Computed values

1. Zr2VAs2 (space group P4/nmm): r2SCAN+rVV10 total magnetic moment 0.00 μB per formula unit
2. RuVSr3O7 (space group I4mm, no. 107): PBE+U magnetic moment 0.00 μB per formula unit
3. SnIn2MgP4 (space group I-4, no. 82): r2SCAN+rVV10 magnetic moment per formula unit 0.00 μB
4. rutile MnO2: BEEF-vdW net magnetic moment per f.u. 0.00 μ_B
5. Sr4PbO5 (space group P21/m): r2SCAN+rVV10 total spin moment 0.00 μB per formula unit
6. GeVO4 (space group P-1, no. 2): r2SCAN+U total spin moment per formula unit 0.00 μB
7. Cd26CuSe26Br (space group F-43m, no. 216): r²SCAN magnetic moment per formula unit 0.00 μB
8. AgCu2Ru3 (space group P3m1, no. 156): GGA-PBEsol net magnetic moment 0.23 μB/formula unit
9. GaAgCs2F6 (space group Fm-3m, no. 225): r2SCAN+rVV10 total magnetic moment per formula unit 0.00 μB
10. NiCs2O3 (space group Cmc2_1, no. 36): r2SCAN+rVV10 magnetic moment per formula unit 4.00 μB
11. Tl2PdCl6 (space group Fm-3m): r2SCAN+rVV10 net magnetic moment 0.00 μB per formula unit
12. GaBiO3 (space group Pcca, no. 54): HSE magnetic moment 0.00 μB/formula unit
13. AlGaSe3 (space group Cc, no. 9): r2SCAN+rVV10 net magnetic moment 0.00 μB per formula unit
14. beta-V2H (space group C2/m, no. 12): r²SCAN total magnetic moment 0.00 μB/formula unit
15. Ba2TeF2 (space group P-3m1, no. 164): r²SCAN net magnetic moment 0.00 μB per formula unit
16. Bi4Mg3Sb2 (space group P-1, no. 2): r2SCAN+rVV10 total spin moment per formula unit 0.00 μB